Simulation summary

As2In6N3P [P31m]; PET-OMAD-S (machine-learned potential); cell volume (Z = 1) 251.5 Å³
AsFrZn [P-6m2]; GGA-PBEsol; cell volume (Z = 1) 91.83 Å³
Gd2NiZn3 [Pmc2_1]; GGA-PBE; cell volume 232.7 Å³; number of atoms in the cell 12
Cu2HfMgO4 [P-3m1]; GGA-PBE; cell volume 106.4 Å³; number of atoms in the cell 8; volume per atom 13.29 Å³
AsBeRb [C2/m]; r2SCAN+rVV10; cell volume (12 atoms) 329.5 Å³; volume per atom 27.46 Å³
C10H6O4N4 [Fmmm]; r2SCAN+rVV10; cell volume 891.8 Å³; number of formula units Z 4; volume per atom 9.290 Å³
Cu2Ga2S3Se [Pc]; PET-OMat-S+D3(BJ) (machine-learned potential); cell volume 306.6 Å³; number of formula units Z 2
CrRb2Se3 [C2/m]; r2SCAN+rVV10; cell volume (24 atoms) 784.6 Å³
Ge2Nb2O7 [P2_1]; r²SCAN; cell volume (44 atoms) 602.8 Å³
Cs3F6Rh [R-3]; r²SCAN; cell volume (hexagonal axes) 639.7 Å³; number of formula units Z 3
Hf2Si [I4/mcm]; r²SCAN; cell volume 222.4 Å³; number of atoms in the cell 12
GaIn4Ru20Sc15 [P1]; r²SCAN; cell volume 649.2 Å³; number of formula units Z 1
NiSe [P4_2/mmc]; r2SCAN+rVV10; cell volume (4 atoms) 72.97 Å³; volume per atom 18.24 Å³
ordered Ga0.25Al0.75As0.5P0.25Sb0.25 [Cm]; GFN1-xTB (tight binding); cell volume 366.6 Å³; number of atoms in the cell 16
Ba2O6YZr [C2/m]; MACE-MPA-0 (machine-learned potential); cell volume (Z = 2) 328.6 Å³
MoP2 [C2/m]; SevenNet-0 (machine-learned potential); cell volume (12 atoms) 176.2 Å³
GaO3Sb [R3m]; WC; cell volume (hexagonal axes) 188.1 Å³; number of atoms in the cell 15; volume per atom 12.54 Å³
BCd3N3 [P4/mmm]; WC; cell volume 93.30 Å³; number of formula units Z 1
Mo3W5 [R32]; EAM (force field); cell volume (hexagonal axes) 398.6 Å³; number of formula units Z 3
Sb4Sc3Zr [Cmmm]; r2SCAN+rVV10; cell volume (16 atoms) 399.0 Å³; volume per atom 24.94 Å³
RbLiBr2 [R-3m]; r²SCAN; cell volume (hexagonal axes) 358.9 Å³; number of formula units Z 3; volume per atom 29.91 Å³
HfOS [P213]; r2SCAN+rVV10; cell volume (12 atoms) 181.7 Å³
FePd5 [Cmmm]; GGA-PBEsol; cell volume (Z = 2) 170.3 Å³
As2Fe2Tl [Cmcm]; r²SCAN; cell volume 428.0 Å³; number of formula units Z 4; volume per atom 21.40 Å³